Calculated properties

With G0W0@r2SCAN (with r2SCAN's spin-orbit coupling added), we obtain for SbBrCl₃ in No. 1 a theoretical smallest direct gap from G0W0 with spin-orbit coupling of 2.98 eV and a theoretical energy difference between the lowest direct and fundamental quasiparticle gaps (G₀W₀ including spin–orbit coupling) of 0.08 eV.
Calculations on Ra₂ZrO₄ in No. 139 with G0W0@r2SCAN (with r2SCAN's spin-orbit coupling added) yield a theoretical smallest direct gap from G0W0 with spin-orbit coupling of 5.23 eV and a theoretical energy difference between the lowest direct and fundamental quasiparticle gaps (G₀W₀ including spin–orbit coupling) of 0.14 eV.
Calculations on LiBaAlF₆ in No. 14 with G0W0@r2SCAN (with r2SCAN's spin-orbit coupling added) yield a theoretical smallest direct gap from G0W0 with spin-orbit coupling of 12.45 eV and a theoretical energy difference between the lowest direct and fundamental quasiparticle gaps (G₀W₀ including spin–orbit coupling) of 0.01 eV.
With G0W0@r2SCAN (with r2SCAN's spin-orbit coupling added), we obtain for B1 PbTe a theoretical smallest direct gap from G0W0 with spin-orbit coupling of 0.30 eV and a theoretical energy difference between the lowest direct and fundamental quasiparticle gaps (G₀W₀ including spin–orbit coupling) of 0.00 eV.
Calculations on Aurivillius-phase SrBi₂Ta₂O₉ in No. 36 with G0W0@r2SCAN (with r2SCAN's spin-orbit coupling added) yield a theoretical smallest direct gap from G0W0 with spin-orbit coupling of 4.22 eV and a theoretical energy difference between the lowest direct and fundamental quasiparticle gaps (G₀W₀ including spin–orbit coupling) of 0.06 eV.
Calculations on ordered Cd₀.₆Zn₀.₄Te₀.₂Se₀.₈ in No. 44 with G0W0@r2SCAN (with r2SCAN's spin-orbit coupling added) yield a theoretical smallest direct gap from G0W0 with spin-orbit coupling of 1.49 eV and a theoretical energy difference between the lowest direct and fundamental quasiparticle gaps (G₀W₀ including spin–orbit coupling) of 0.00 eV.
With G0W0@r2SCAN (with r2SCAN's spin-orbit coupling added), we obtain for ZrWMoO₈ in No. 4 a theoretical smallest direct gap from G0W0 with spin-orbit coupling of 3.18 eV and a theoretical energy difference between the lowest direct and fundamental quasiparticle gaps (G₀W₀ including spin–orbit coupling) of 0.00 eV.
With G0W0@r2SCAN (with r2SCAN's spin-orbit coupling added), we obtain for Na₂AgAuO₂ in No. 69 a theoretical smallest direct gap from G0W0 with spin-orbit coupling of 2.93 eV and a theoretical energy difference between the lowest direct and fundamental quasiparticle gaps (G₀W₀ including spin–orbit coupling) of 0.17 eV.
With G0W0@r2SCAN (with r2SCAN's spin-orbit coupling added), we obtain for TlIn3Se4 in I422 a theoretical smallest direct gap from G0W0 with spin-orbit coupling of 1.07 eV and a theoretical energy difference between the lowest direct and fundamental quasiparticle gaps (G₀W₀ including spin–orbit coupling) of 0.00 eV.
Calculations on YHfF₇ in No. 4 with G0W0@r2SCAN (with r2SCAN's spin-orbit coupling added) yield a theoretical smallest direct gap from G0W0 with spin-orbit coupling of 11.64 eV and a theoretical energy difference between the lowest direct and fundamental quasiparticle gaps (G₀W₀ including spin–orbit coupling) of 0.03 eV.
Calculations on Rb₃LuNb₂O₈ in No. 164 with G0W0@r2SCAN (with r2SCAN's spin-orbit coupling added) yield a theoretical smallest direct gap from G0W0 with spin-orbit coupling of 6.88 eV and a theoretical energy difference between the lowest direct and fundamental quasiparticle gaps (G₀W₀ including spin–orbit coupling) of 0.05 eV.
Calculations on Zn2SnGeP4 in I-4 with G0W0@r2SCAN (with r2SCAN's spin-orbit coupling added) yield a theoretical smallest direct gap from G0W0 with spin-orbit coupling of 1.98 eV and a theoretical energy difference between the lowest direct and fundamental quasiparticle gaps (G₀W₀ including spin–orbit coupling) of 0.07 eV.
Calculations on Cd(OH)F in P63mc with G0W0@r2SCAN (with r2SCAN's spin-orbit coupling added) yield a theoretical smallest direct gap from G0W0 with spin-orbit coupling of 4.93 eV and a theoretical energy difference between the lowest direct and fundamental quasiparticle gaps (G₀W₀ including spin–orbit coupling) of 0.00 eV.